NaAlSnTe2Se2 (space group No. 5); DFT (r2SCAN); highest Gamma-point phonon wavenumber of the calculated cell 374.3 1/cm; NaAlSnSe4–NaAlSnTe4 mixing energy (I-4 endmembers as reference) -0.953 meV atom⁻¹
Ag2CuAl (space group No. 123); PET-MAD-S 1.6 (machine-learned potential) (remark: doubtful: it relaxed to a cell whose proportions differ from the given one's by over 8%); highest Gamma-point phonon wavenumber of the calculated cell 272.3 1/cm
LaPt3Al2 (space group No. 191); DFT (r2SCAN); highest Gamma-point phonon wavenumber of the calculated cell 418.6 1/cm
AuCNS (space group Pnnm); HISS; highest Gamma-point phonon wavenumber of the calculated cell 2341 1/cm